Simulation summary

Task: estimate the r²SCAN+D4 result for (Se6)(NH3)2 in P-1.
Answer: cell volume (14 atoms) 254.9 Å³ and volume per atom 18.21 Å³

Q: What does r2SCAN give for S4V5 in I4/m, No. 87?
A: The cell volume is 252.5 Å³ and the number of atoms in the cell is 18.

Task: estimate the r²SCAN+rVV10 result for MoO6Sb2 in P-1, No. 2.
Answer: cell volume (36 atoms) 501.5 Å³ and volume per atom 13.93 Å³

Task: estimate the PBEsol result for AuTbY2Zn2 in P-3m1, No. 164.
Answer: cell volume 132.3 Å³ and number of formula units Z 1

Task: estimate the WC result for HfIn5Pt in P4/mmm, No. 123.
Answer: cell volume 152.2 Å³ and number of formula units Z 1

Q: What does r2SCAN give for A15 IrNb3?
A: The cell volume (Z = 2) is 136.6 Å³.

Task: estimate the r²SCAN+rVV10 result for CaCd2Ge2 in I4/mmm.
Answer: cell volume (10 atoms) 225.3 Å³

Task: estimate the vdW-DF result for VW2MoSi8 in P4/mmm.
Answer: cell volume 168.1 Å³, number of atoms in the cell 12 and volume per atom 14.01 Å³

Task: estimate the r²SCAN+rVV10 result for Co4NiRu in P-6m2, No. 187.
Answer: cell volume (Z = 1) 67.18 Å³

Q: What does PET-MAD-S 1.6 (machine-learned potential) give for Ge3N4 (germanium(IV) nitride) in I-43d, No. 220?
A: The cell volume (28 atoms) is 314.6 Å³ and the volume per atom is 11.24 Å³.

Q: What does PBEsol give for Al4In3GaN8 in Cm (remark: doubtful: it relaxed to a cell whose proportions differ from the given one's by over 8%)?
A: The cell volume is 396.3 Å³ and the number of formula units Z is 2.

Q: What does r2SCAN give for C2CoLa in Amm2, No. 38?
A: The cell volume (8 atoms) is 108.9 Å³ and the volume per atom is 13.61 Å³.

Task: estimate the r2SCAN result for KNbO6W in Pm, No. 6.
Answer: cell volume 233.1 Å³, number of atoms in the cell 18 and volume per atom 12.95 Å³

Q: What does r²SCAN+rVV10 give for MgPtRhSc in F-43m, No. 216?
A: The cell volume (Z = 4) is 254.5 Å³.

Task: estimate the r2SCAN result for CaLu2O4 in Cmcm, No. 63.
Answer: cell volume 373.0 Å³, number of formula units Z 4 and volume per atom 13.32 Å³

Q: What does r2SCAN give for AgGeYb in P-62m, No. 189?
A: The cell volume is 185.5 Å³, the number of formula units Z is 3 and the volume per atom is 20.61 Å³.

Q: What does r2SCAN give for Cs4GePbZn2 in Amm2, No. 38?
A: The cell volume (Z = 2) is 670.4 Å³.

Task: estimate the r2SCAN result for Cl2Li5N in Immm, No. 71.
Answer: cell volume (16 atoms) 245.0 Å³

Task: estimate the MACE-MPA-0 (machine-learned potential) result for Al4Mg4MnRu3 in Immm, No. 71.
Answer: cell volume 448.6 Å³, number of formula units Z 2 and volume per atom 18.69 Å³

Q: What does LDA give for As4B4InN in R3m, No. 160?
A: The cell volume (hexagonal axes) is 412.1 Å³ and the number of formula units Z is 3.

Task: estimate the PBE result for γ-CuBr in F-43m.
Answer: cell volume 187.5 Å³, number of formula units Z 4 and volume per atom 23.43 Å³

Task: estimate the r²SCAN+D3(BJ) result for HfO4Sn in P2/c, No. 13.
Answer: cell volume (Z = 2) 144.0 Å³ and volume per atom 12.00 Å³

Q: What does r2SCAN give for ordered In0.2Al0.8N in I-4, No. 82?
A: The cell volume is 225.8 Å³ and the number of atoms in the cell is 20.

Task: estimate the r²SCANh result for Ag15Al16CuS24Se8 in P1, No. 1.
Answer: cell volume 1396 Å³ and number of atoms in the cell 64

Q: What does PBE give for ordered Al0.5In0.5GaO3 in Cm, No. 8?
A: The cell volume is 231.1 Å³, the number of atoms in the cell is 20 and the volume per atom is 11.55 Å³.

Q: What does PBEsol give for H6KNa4Rb in C2/m, No. 12?
A: The cell volume is 420.3 Å³ and the number of formula units Z is 2.

Q: What does MACE-MPA-0 (machine-learned potential) give for Li2S4SnZn in Pmn2_1, No. 31?
A: The cell volume (16 atoms) is 350.5 Å³ and the volume per atom is 21.91 Å³.

Q: What does r2SCAN give for Be2HgTe3 in Fdd2, No. 43?
A: The cell volume is 2521 Å³, the number of atoms in the cell is 96 and the volume per atom is 26.26 Å³.

Q: What does PBEsol give for Ag3F7Mn in Cm, No. 8?
A: The cell volume (Z = 2) is 303.0 Å³.

Task: estimate the PBEsol result for NbO6Pb2Sn in P4mm, No. 99.
Answer: cell volume (10 atoms) 144.9 Å³

Q: What does PET-OMat-S (machine-learned potential) give for ordered Hf0.5Ti0.5O2 in I-4m2, No. 119?
A: The cell volume (12 atoms) is 155.2 Å³.

Q: What does r²SCAN+U give for Ca2Fe2NaO5 in P1, No. 1?
A: The cell volume is 235.4 Å³, the number of atoms in the cell is 20 and the volume per atom is 11.77 Å³.